tetragonal Ti3Mo2Cu in #123 by r²SCAN -> unit cell volume (6 atoms) 91.95 Å³, volume per atom 15.33 Å³
orthorhombic Ge7Si in #38 by revPBE -> volume of the unit cell 385.2 Å³, number of formula units Z 2
Rb4Cu2HgO4 in P21/c by r2SCAN+U -> cell volume V 1040 Å³, number of atoms in the cell 44
monoclinic MgAg8Sn2 in #12 by r²SCAN -> conventional cell volume 409.6 Å³, number of formula units Z 2
cubic Pd4MgAl3 in #229 by r²SCAN -> volume of the conventional unit cell (16 atoms) 231.8 Å³, volume per atom 14.49 Å³
rhombohedral Cd3Mg2S4Te in #160 by HSE06 -> volume of the conventional unit cell (hexagonal axes) 788.4 Å³, number of formula units Z 3
monoclinic GeScSbTe4 in #8 by r2SCAN+rVV10 -> cell volume 862.0 Å³, number of formula units Z 4
orthorhombic SmPd5Au4 in #65 by r²SCAN -> cell volume 342.2 Å³, number of formula units Z 2
monoclinic Al3H4F5 in #15 by r²SCAN -> unit cell volume (Z = 4) 476.6 Å³
corundum-type V2O3 in R-3c by PBEsol (remark: doubtful) -> cell volume (hexagonal axes, Z = 6) 280.9 Å³
tetragonal Zr2CoN2 in #139 by PBEsol -> volume of the conventional unit cell 117.4 Å³, number of formula units Z 2
orthorhombic Ba3Er2P4S16 in #60 by revTPSS -> volume of the unit cell (100 atoms) 2500 Å³
berlinite aluminum phosphate in #154 by MACE-MPA-0+D3(BJ) (machine-learned potential) -> conventional cell volume 233.1 Å³, number of atoms in the cell 18, volume per atom 12.95 Å³
monoclinic Zr4Ti2O3 in #12 by r²SCAN -> unit-cell volume 267.1 Å³, number of atoms in the cell 18
orthorhombic MgGaAlO4 in #74 by r2SCAN+D3(BJ) -> conventional cell volume 274.7 Å³, number of atoms in the cell 28
MnPd2Ga in Fm-3m by r²SCAN -> unit cell volume (Z = 4) 235.0 Å³, volume per atom 14.69 Å³
tetragonal Nb4Ru2NiAl9 in #99 by r²SCAN -> volume of the conventional unit cell (Z = 1) 243.1 Å³, volume per atom 15.19 Å³
orthorhombic TiTaMnRu in #35 by PBEsol -> cell volume V (Z = 2) 112.4 Å³, volume per atom 14.04 Å³
Sc2Rh3Sn2 in Cm by PET-OMat-S (machine-learned potential) -> unit-cell volume (Z = 2) 260.3 Å³
monoclinic Ga3PAs2 in #12 by r2SCAN+D3(BJ) -> unit cell volume (Z = 2) 214.3 Å³
Ca2Cu in I4/mmm by LDA -> conventional cell volume (6 atoms) 153.1 Å³
rhombohedral sodium bifluoride in #166 by PBE+D4 -> unit cell volume (hexagonal axes) 146.0 Å³, number of formula units Z 3
rhombohedral PaO3 in #166 by r²SCAN -> unit-cell volume (hexagonal axes) 124.2 Å³, number of atoms in the cell 12
triclinic C46H54Si2 in #2 by vdW-DF-C09 (remark: doubtful: the cell isn't fully relaxed) -> conventional cell volume 916.7 Å³, number of atoms in the cell 102